Computed values

When BaLaNiO4 (I4mm) is calculated with r²SCAN+U, the wavelength (dip in reflectance) is 500 nm and the reflectance (dip in reflectance) is 11 %. When lithium vanadium telluride (LiVTe2) (P63/mmc) (-1% (0001) biaxial strain) is calculated with DFT-LDA (remark: without LO-TO splitting), the top optical phonon is 351 cm⁻¹. When olivine MnPO4(010) (O termination above MnPO2, from the bulk band edges) is calculated with r²SCAN+U, the surface ionization energy is 8.18 eV. When calcium silver antimonide (CaAg4Sb2) (R-3m) is calculated with DFT (r2SCAN), the plasma frequency is 2.56 eV, the rms Fermi velocity is 6.53 ×10⁵ m/s, the resistivity times mean free path is 52.2 ×10⁻¹⁶ Ω m², the lowest plasma frequency is 2.47 eV, the highest plasma frequency is 2.61 eV and the resistivity times mean free path along best axis is 50.9 ×10⁻¹⁶ Ω m². We ran r²SCAN+rVV10 on Ba2CuAsO (P21/m) (absolute temperature 300 K) and found that its lattice thermal conductivity is 2.3 W/(m K), its isotopically pure lattice thermal conductivity is 2.4 W/(m K), its lattice thermal conductivity in 100 nm grains is 1.6 W/(m K), its lattice thermal diffusivity is 1.4 mm²/s, its isochoric heat capacity is 1.63 MJ/(m³ K) and its heat capacity weighted anharmonic linewidth percent of frequency is 3.2. When a CoGa(110)/Cu3Al(100) stack is calculated with r²SCAN+rVV10, the work of separation is 3.31 J/m², the shortest distance across is 2.47 Å and the contact potential is 0.0847 eV. When the Hf-Cu-Zn-Al compound HfCu4ZnAl2 (R-3m) is calculated with DFT (r2SCAN), the unscreened plasma energy of free electrons is 5.42 eV, the least unscreened plasma energy over polarisations is 5.10 eV, the lowest plasmon is 14.90 eV, the plasmonic quality −ε1/ε2 at 633 nm is 0.22, the sunlight absorbed by an opaque piece is 39 % and the daylight through a 10 nm film is 26 %. When C2/c Y2SiO5(10-1) on F-43m YNiBi(100) is calculated with r²SCAN+rVV10, the work of separation is 1.38 J/m², the shortest distance across is 1.86 Å and the interface dipole is -1.27 eV.